Compound & Space group & Case & Theory & Remark & Result \\
\hline
Fe$_2$CoNi$_5$ & I4/mmm & - & r2SCAN & - & volume 10.8 Å^3/atom \\
ZrAu$_2$ & I4/mmm & neutral gold vacancy, Au-rich & r2SCAN & - & formation energy of the unrelaxed defect 1.68 eV; net magnetic moment change Δμ 0.1 μ_B \\
CaMgSn & P4/nmm & - & r2SCAN & - & Fermi-level DOS including spin-orbit effects 0.03 per eV per atom \\
C$_{14}$H$_6$K$_2$O$_{18}$Tb$_2$ & P-1 & - & r²SCAN+rVV10 & - & bulk elastic modulus 36 GPa \\
rhombohedral SnBaF₆ & R3̄m & -2% uniaxial strain along [11-20] & PBEsol & - & volume 14.9 Å^3/atom \\
Sr$_2$Pd$_5$Si$_4$ & Cmce & - & r2SCAN & - & product of resistivity and electron mean free path along the least favourable axis 35.4 ×10⁻¹⁶ Ω m² \\
Sr$_2$V$_{0.25}$Ru$_{0.75}$O$_4$ & I4/mmm & randomly substituted solid solution & r²SCAN+U & One of its two starts of the spins gave no result, and may have been far lower, so its energies are only upper limits & ΔE$_{mix}$ 1.7 meV atom⁻¹; Ω (regular solution model) 0.062 eV per shared site; total spin moment per atom 0.00 Bohr magnetons per atom; crystallographic density D$_x$ 5.73 g/cc; (V − V$_{Vegard}$)/V$_{Vegard}$ -0.5 % \\
Sn2SiS4 & P21/c & electrons & r²SCAN + SOC & - & peak relaxation-time-normalized power factor at room temperature 15 ×10¹⁰ W/(m K² s); peak relaxation-time-normalized power factor at 600 K 32 ×10¹⁰ W/(m K² s); peak relaxation-time-normalized power factor at 900 K 38 ×10¹⁰ W/(m K² s) \\
ZnC6H2O4N2·2H2O & P-1 & - & r²SCAN+rVV10 & - & V$_{zz}$(Zn) 3.04 ×10²¹ V/m²; EFG asymmetry (Zn) 0.90; Zn NQCC (absolute value) 8.96 MHz; highest-frequency Zn NQR line 2.41 MHz; V$_{zz}$(N) -8.21 ×10²¹ V/m²; EFG asymmetry (N) 0.43 \\
Rb$_3$CdNi$_2$F$_9$ & P-3m1 & - & r²SCAN+U & - & average on-site plus induced spin moment μ$_s$ per Ni 2 μ_B \\
AgCuInGaTe$_4$ & I-4 & - & HSE06 & - & calculated band gap 1.09 eV \\
ZnInAlTe$_3$Se & P1 & - & HSE06 + SOC & - & relaxation-time-normalized electrical conductivity of the undoped crystal along its most conductive axis at 900 K 9.2e-05 ×10¹⁸ per Ω m s; σ/τ (no doping, second principal direction, T = 900 K) 6.6e-05 ×10¹⁸ per Ω m s; σ/τ (no doping, third principal direction, T = 900 K) 3.4e-05 ×10¹⁸ per Ω m s \\
Ba$_2$Mg$_{15}$In$_2$ & R-3m & - & r2SCAN & - & V$_{zz}$(Ba) 0.07 ×10²¹ V/m²; EFG asymmetry (Ba) 0.00; Ba NQCC (absolute value) 0.388 MHz; highest-frequency Ba NQR line 0.194 MHz; V$_{zz}$(In) -2.47 ×10²¹ V/m²; EFG asymmetry (In) 0.00 \\
DyCuPb & P6$_3$mc & hole transport & HSE06 & - & S (900 K, doping 1e+18 cm⁻³) -26 μV/K; S (900 K, doping 1e+19 cm⁻³) -26 μV/K; S (900 K, doping 1e+20 cm⁻³) -25 μV/K; S (900 K, doping 1e+21 cm⁻³) 8 μV/K \\
amorphous Si73Sc20La7 oxynitride with 23% N & - & - & a learned potential & - & dens. 3.048 g/cc; atomic density 75.199 atoms/nm³; mean coordination of the cations 4.521 \\
Pd$_9$InAl$_2$ & P4/mmm & - & r2SCAN & - & volume-normalized absorption cross section of a small nanosphere in water (400–700 nm) 14 μm²/μm³; volume-normalized absorption cross section of a small nanosphere in water (700–1350 nm) 5.0 μm²/μm³ \\